Computed values

compound; functional; remark; result
cubic LuRh2(100) grown on orthorhombic Ta3N5(110); r²SCAN+rVV10; this method failed a lab check: work of separation; work of separation 2.93 J/m²
tetragonal Ti5Se4(110) grown on fcc Cu(100); r²SCAN+rVV10; -; "work of separation 1.44 J/m²; minimum distance across the interface d_min 2.51 angstrom; contact potential difference -0.901 eV"
Co2Si-type Ni2Si(210) with an Ag(001) overlayer; r²SCAN+rVV10; -; "work of separation 2.38 J/m²; W_adh (upper limit 2 × metal surface energy) 2.38 J/m²; contact angle θ 33 degrees; interfacial spacing d 1.91 angstrom"
C15 ZrW2(110) grown on tetragonal CuAlS2(110); r²SCAN+rVV10; this method failed a lab check: work of separation; work of separation 2.75 J/m²
orthorhombic TiGe2(010) grown on tetragonal CrO2(101); r²SCAN+rVV10; -; "work of separation 2.58 J/m²; minimum distance across the interface d_min 1.81 angstrom; contact potential difference -1.39 eV"
I41/amd BaCu2O2(001) on Fm-3m Na2Se(111); r²SCAN+rVV10; -; "work of separation 1.04 J/m²; minimum distance across the interface d_min 2.20 angstrom; interface dipole potential step ΔV 0.64 eV"
cubic HfC(100) grown on monoclinic Ba3As14(010), lattice match 2; r²SCAN+rVV10; this method failed a lab check: work of separation; work of separation 0.659 J/m²
Pnma Ni2Si(101) on P42/mnm NiF2(110); r²SCAN+rVV10; this method failed a lab check: work of separation; work of separation 0.908 J/m²
cubic KBr(100) grown on orthorhombic Rb2S5(001); r²SCAN+rVV10; -; "work of separation 0.278 J/m²; minimum distance across the interface d_min 3.32 angstrom; interface dipole potential step ΔV -0.0470 eV"
tetragonal ZnSnP2(100) grown on tetragonal Pb2ZrTiO6(110) [perovskite (100)]; r²SCAN+rVV10; -; "work of separation 0.426 J/m²; minimum distance across the interface d_min 2.64 angstrom; interface dipole potential step ΔV -0.593 eV"
cubic BaZrO3(100) grown on cubic AlAs(110); r²SCAN+rVV10; -; "work of separation 1.06 J/m²; minimum distance across the interface d_min 1.79 angstrom; interface dipole potential step ΔV -1.84 eV"
monoclinic Ir4Si5(100) grown on hexagonal Mg(10-10), lattice match 4; r²SCAN+rVV10; -; "work of separation 2.26 J/m²; minimum distance across the interface d_min 2.57 angstrom; contact potential difference 1.08 eV"
cubic MgSe(100) grown on orthorhombic V2MoO8(100); r²SCAN+rVV10; -; "work of separation 0.923 J/m²; minimum distance across the interface d_min 1.99 angstrom; interface dipole potential step ΔV -1.34 eV"
cubic BaTe(100) grown on PbFCl-type BaHCl(001); r²SCAN+rVV10; -; "work of separation 0.278 J/m²; minimum distance across the interface d_min 3.35 angstrom; interface dipole potential step ΔV -0.00163 eV"
fcc Pt(100) grown on orthorhombic Fe3Al2Si4(001), lattice match 3; r²SCAN+rVV10; -; "work of separation 5.44 J/m²; minimum distance across the interface d_min 2.22 angstrom; contact potential difference 1.21 eV"
tetragonal PrOI(001) grown on rhombohedral RbHoS2(0001); r²SCAN+rVV10; -; "work of separation 0.16 J/m²; minimum distance across the interface d_min 3.70 angstrom; interface dipole potential step ΔV 0.92 eV"